Computed values

crystal  space group  functional  result
Mg3NiIr2  Cmmm  r²SCAN  Ni 3d partial density of states at the Fermi level per eV per Ni atom 0.50; Ir 5d partial density of states at the Fermi level per eV per Ir atom 0.39
Ta₅Nb₂  #139  r²SCAN  CIE L* 71; a* coordinate in CIELAB color space 7; colour coordinate b* -3; metric chroma C*_ab 7